Calculated properties

Compound	Space group	Theory	Result
SrMg9Au2	I4_1/amd, no. 141	DFT-r2SCAN	ΔE_hull 16 meV/atom; E_coh 2.31 eV per atom; density of states at the Fermi level 0.46 per eV per atom; γ_band 13.0 mJ/(mol K²); density 4.26 g/cm³; heat of formation with spin-orbit effects included -0.316 eV per atom
Ca2PtGa	R3m, no. 160	r2SCAN+rVV10	ΔE_hull 100 meV/atom; E_coh 4.12 eV per atom; density of states at the Fermi level 0.59 per eV per atom; γ_band 5.60 mJ/(mol K²); density 5.02 g/cm³; heat of formation with spin-orbit effects included -0.708 eV per atom
MgNb4Pt5	P4/mmm, no. 123	DFT-r2SCAN	ΔE_hull 5 meV/atom; E_coh 6.33 eV per atom; density of states at the Fermi level 0.40 per eV per atom; γ_band 9.3 mJ/(mol K²); density 14.22 g/cm³; heat of formation with spin-orbit effects included -0.734 eV per atom
NdPd2Si2	I4/mmm, no. 139	DFT-r2SCAN	ΔE_hull 0.0 meV/atom; density of states at the Fermi level 0.42 per eV per atom; γ_band 5.00 mJ/(mol K²); density 7.76 g/cm³
Hf2TaAlB8	P6/mmm, no. 191	DFT-r2SCAN	ΔE_hull 58 meV/atom; E_coh 6.84 eV per atom; density of states at the Fermi level 0.17 per eV per atom; γ_band 4.8 mJ/(mol K²); density 9.64 g/cm³; heat of formation with spin-orbit effects included -0.690 eV per atom
TiVAl6	P4/mmm, no. 123	DFT-r2SCAN	ΔE_hull 8 meV/atom; E_coh 4.24 eV per atom; density of states at the Fermi level 0.32 per eV per atom; γ_band 6.00 mJ/(mol K²); density 3.60 g/cm³
ZrNbW	Imma, no. 74	DFT-r2SCAN	ΔE_hull 37 meV/atom; E_coh 6.73 eV per atom; density of states at the Fermi level 1.01 per eV per atom; γ_band 7.14 mJ/(mol K²); density 10.56 g/cm³; heat of formation with spin-orbit effects included -0.022 eV per atom
Ca2MgPd4Ga3	P-4m2, no. 115	DFT-r2SCAN	ΔE_hull 16 meV/atom; E_coh 3.83 eV per atom; density of states at the Fermi level 0.41 per eV per atom; γ_band 9.6 mJ/(mol K²); density 6.46 g/cm³
Rh6InGa5	Cmmm	DFT-r2SCAN	ΔE_hull 34 meV/atom; E_coh 4.77 eV per atom; density of states at the Fermi level 0.37 per eV per atom; γ_band 10.4 mJ/(mol K²); density 10.65 g/cm³
RbBa2Bi2O7	I4mm, no. 107	DFT-r2SCAN	ΔE_hull 0.0 meV/atom; E_coh 4.33 eV per atom; density of states at the Fermi level 0.11 per eV per atom; γ_band 3.1 mJ/(mol K²); density 7.17 g/cm³; heat of formation with spin-orbit effects included -1.813 eV per atom
TiCuGe	I4/mmm, no. 139	DFT-r2SCAN	ΔE_hull 0.0 meV/atom; E_coh 4.64 eV per atom; density of states at the Fermi level 0.31 per eV per atom; γ_band 2.22 mJ/(mol K²); density 7.05 g/cm³
Zr8C3Bi2N3	P-3m1, no. 164	DFT-r2SCAN	ΔE_hull 98 meV/atom; E_coh 6.63 eV per atom; density of states at the Fermi level 0.36 per eV per atom; γ_band 13.6 mJ/(mol K²); density 8.26 g/cm³; heat of formation with spin-orbit effects included -1.162 eV per atom
Pt9Ga2Sb	P4/mmm, no. 123	DFT-r2SCAN	ΔE_hull 28 meV/atom; E_coh 5.33 eV per atom; density of states at the Fermi level 0.44 per eV per atom; γ_band 12.6 mJ/(mol K²); density 18.03 g/cm³; heat of formation with spin-orbit effects included -0.346 eV per atom
YPd7Te2	I4/mmm, no. 139	DFT-r2SCAN	ΔE_hull 42 meV/atom; E_coh 4.25 eV per atom; density of states at the Fermi level 0.47 per eV per atom; γ_band 11.2 mJ/(mol K²); density 9.61 g/cm³; heat of formation with spin-orbit effects included -0.506 eV per atom
Tl2Cu2SeS3	C2, no. 5	DFT-r2SCAN	ΔE_hull 17 meV/atom; E_coh 3.23 eV per atom; density of states at the Fermi level 0.017 per eV per atom; γ_band 0.32 mJ/(mol K²); density 6.39 g/cm³; heat of formation with spin-orbit effects included -0.307 eV per atom
HfZrAs	P-62m, no. 189	DFT-r2SCAN	ΔE_hull 39 meV/atom; E_coh 5.92 eV per atom; density of states at the Fermi level 0.47 per eV per atom; γ_band 3.33 mJ/(mol K²); density 9.83 g/cm³; heat of formation with spin-orbit effects included -0.952 eV per atom
CaPt4Ga2	P42/mnm	DFT-r2SCAN	ΔE_hull 29 meV/atom; E_coh 5.18 eV per atom; density of states at the Fermi level 0.37 per eV per atom; γ_band 6.09 mJ/(mol K²); density 13.24 g/cm³; heat of formation with spin-orbit effects included -0.797 eV per atom
BaZr4Se8	R-3m, no. 166	r2SCAN+rVV10	ΔE_hull 20 meV/atom; E_coh 5.39 eV per atom; density of states at the Fermi level 0.36 per eV per atom; γ_band 11.2 mJ/(mol K²); density 4.89 g/cm³
Mn3O2F6	P-1	r2SCAN+U	ΔE_hull 64 meV/atom; density of states at the Fermi level 0.02 per eV per atom; γ_band 0.6 mJ/(mol K²); density 4.13 g/cm³
CaLa2ZnN	P4/mmm, no. 123	r2SCAN+rVV10	ΔE_hull 55 meV/atom; E_coh 4.16 eV per atom; density of states at the Fermi level 0.79 per eV per atom; γ_band 9.30 mJ/(mol K²); density 5.33 g/cm³
La2Cu3ZnAl4	P-4m2, no. 115	DFT-r2SCAN	ΔE_hull 31 meV/atom; E_coh 3.97 eV per atom; density of states at the Fermi level 0.52 per eV per atom; γ_band 12.4 mJ/(mol K²); density 5.61 g/cm³
Hf6CoZn2	P-62m, no. 189	DFT-r2SCAN	ΔE_hull 55 meV/atom; E_coh 5.26 eV per atom; density of states at the Fermi level 1.08 per eV per atom; γ_band 22.95 mJ/(mol K²); density 12.24 g/cm³; heat of formation with spin-orbit effects included -0.176 eV per atom
Zr4NiPt	I422, no. 97	DFT-r2SCAN	ΔE_hull 3 meV/atom; E_coh 6.08 eV per atom; density of states at the Fermi level 1.01 per eV per atom; γ_band 14.34 mJ/(mol K²); density 8.85 g/cm³; heat of formation with spin-orbit effects included -0.573 eV per atom
CaAlF6	Fm-3m	DFT-r2SCAN	ΔE_hull 138 meV/atom; E_coh 4.76 eV per atom; density of states at the Fermi level 1.06 per eV per atom; γ_band 20.08 mJ/(mol K²); density 2.29 g/cm³